Calculations on La2InGe2 in P4/mbm with DFT-r2SCAN yield a net moment m per formula unit of 0.00 μ_B. Calculations on half-Heusler YPtBi with r2SCAN+D4 yield a net moment m per formula unit of 0.00 μ_B. With DFT-r2SCAN, we obtain for Li2Ni2Al3 in I4/mmm a net moment m per formula unit of 0.00 μ_B. With r2SCANh, we obtain for In2Ge2O7 in Fd-3m a net moment m per formula unit of 0.00 μ_B. Calculations on HoRh2P2 in P-3m1 with DFT-r2SCAN (remark: 4f moments left out) yield a net moment m per formula unit of 0.00 μ_B. Calculations on spinel CuCr2S4 with DFT (LDA) yield a net moment m per formula unit of 5.03 μ_B. Calculations on CoRhIr2 in I-4m2 with DFT-r2SCAN yield a net moment m per formula unit of 0.00 μ_B. With PBEsol+SOC, we obtain for Ni2AuAg in Fm-3m a net moment m per formula unit of 0.42 μ_B. With PBEsol+SOC, we obtain for V6PdGa in Pm-3 (remark: other calculations of this phase find no net moment) a net moment m per formula unit of 0.58 μ_B. With DFT-HSE06, we obtain for SrRu3Ga2 in P6/mmm a net moment m per formula unit of 3.59 μ_B. With DFT-r2SCAN, we obtain for Sr5Au2O8 in I4/mmm a net moment m per formula unit of 0.00 μ_B. With DFT-r2SCAN, we obtain for MnBeSi in Imm2 a net moment m per formula unit of 0.00 μ_B. Calculations on BiFeO3 in Pm with TM (remark: not the ground state) yield a net moment m per formula unit of 4.99 μ_B. Calculations on Ti2VSe3Te3 in P3m1 with PBE+D3(BJ) (remark: another spin order may be lower) yield a net moment m per formula unit of 1.00 μ_B. Calculations on OsP4H4 in C2/m with DFT-r2SCAN yield a net moment m per formula unit of 0.00 μ_B. With DFT-r2SCAN, we obtain for Sr2MnN3 in P-1 a net moment m per formula unit of 0.00 μ_B.